Calculations on B2Nb2Ru (Immm, No. 71) with DFT (r2SCAN) yield a 400–700 nm absorption cross section per volume of a sphere in water in the small-particle limit of 12 μm²/μm³ and a 700–1350 nm absorption cross section per volume of a sphere in water in the small-particle limit of 4.6 μm²/μm³. Calculations on AlF6HgK (P-31c, No. 163) with DFT (r2SCAN) yield a valence-band separation E_v1 − E_v2 of 0.00 eV. With r²SCAN+rVV10 shifted to the HSE06 gap, we obtain for Cl5FGe3 (Cm, No. 8) a 589 nm refractive index along an indicatrix axis inclined at 33° to a of 2.03, a refractive index at 589 nm at 27° to the c axis of 2.07 and a refractive index n_b at 589 nm of 2.19. With EAM (force field), we obtain for the (11-20) surface plane of CoCu2Ni3 (P3m1, No. 156) (7.4 Å film) a γ_surf of 1.96 J/m2. With DFT (r2SCAN), we obtain for MnS8V3 (P6_3mc, No. 186) a transport spin polarization P_t of 97 %. With DFT (LDA), we obtain for Ag substituting for V in VRh (P4/mmm) (1 in 16) (remark: doubtful: it includes the strain energy of another functional's geometry) a substitutional energy of 1.32 eV. Calculations on the amorphous Al2O3/TcTi interface with DFT (r2SCAN) (remark: a learned potential made the glass) yield a vacuum work function of the electrode cleaved from the insulator of 3.71 eV and a work per unit area to separate the interface without relaxation of 3.18 J/m2. Calculations on FeGePdS4Sn (P2_1, No. 4) with r²SCAN+rVV10 yield a computed energy band gap of 0.51 eV. Calculations on CuFePt (Imm2, No. 44) with DFT (PBEsol) yield a mean density of states in a window of roughly ±0.2 eV centred on E_F of 0.583 states/eV per atom, a ⟨v_F⟩ of 4.480 10⁵ m/s, a spin polarization near E_F of -44.22 %, a G_Hill of 85.81 GPa, an isotropic Young's modulus in the Voigt–Reuss–Hill (VRH) scheme of 226.7 GPa and a maximum atom-resolved spin moment of 2.902 μB. With DFT (r2SCAN), we obtain for As2Cu3KO10 (C2/m, No. 12) an elastic constant C11 of 141 GPa, an elastic constant C12 of 37.9 GPa, an elastic constant C13 of 23.5 GPa, an elastic constant C22 of 111 GPa, an elastic constant C23 of 27.5 GPa and an elastic constant C33 of 62.8 GPa. Calculations on Au2YZn3 (P6/mmm, No. 191) with Eliashberg theory (on r²SCAN's linear response, with PBEsol's spin-orbit correction) yield a Sommerfeld coefficient γ (r2SCAN, SOC-corrected where applicable) of 11.46 mJ/(mol K²), an anisotropic Eliashberg T_c (r2SCAN, with any spin-orbit correction) of 4.4 K, a λ of 0.86, an isotropic Eliashberg T_c of 3.8 K, a r2SCAN Fermi-surface spread of the superconducting gap Δ_k, including any spin-orbit correction of 82 % and a London magnetic penetration depth of the defect-free crystal (r2SCAN plus any SOC correction) of 60 nm. Calculations on BiSc4TeSe2 (P2/m) with DFT (r2SCAN) yield a worst-axis resistivity scaling figure of merit ρ_0 × λ of 36.1 ×10⁻¹⁶ Ω m².